DFT results

compound & space group & method & remark & net magnetisation [μB per formula unit] \\
\hline
orthorhombic Ti2WMoS10 & Pmn21, #31 & rev-vdW-DF2 & - & 0.00 \\
orthorhombic heptachromium tricarbide & - & RPBE & - & 0.00 \\
HfTiV2O8 & Imm2 & PBE & another spin order may be lower & 2.00 \\
orthorhombic VRuCoNi & Pmmm, #47 & AM05 & another spin order may be lower & 0.59 \\
trigonal Ti2VC3 & P-3m1, #164 & r2SCAN & - & 0.00 \\
Os4Si3 & Pnma & PBEsol & - & 0.00 \\
trigonal Pd3H2 & P-3m1, #164 & r2SCAN & - & 0.00 \\
orthorhombic K2SiAs2 & Ibam, #72 & HSE06 & - & 0.00 \\
rhombohedral Tm2CS & R-3m, #166 & r²SCAN+rVV10 & 4f moments left out & 0.00 \\
orthorhombic Lu3Ni2Ir4B3 & C222, #21 & r2SCAN & - & 0.00 \\
orthorhombic SrAu2GeSe4 & I222, #23 & r²SCAN+rVV10 & - & 0.00 \\
LaThH4 & I41/amd & r2SCAN & - & 0.00 \\
D019 Ni3In & - & MS-B86bl & other calculations of this phase find no net moment & 0.85 \\
Pd5As3 & Pbam & r²SCAN+rVV10 & - & 0.00 \\
monoclinic H8Mn3P2O12 & P21/c, #14 & r2SCAN & not the ground state & 15.0 \\
orthorhombic MnGaSnO5 & Pnnm, #58 & r²SCAN+U & - & 0.00 \\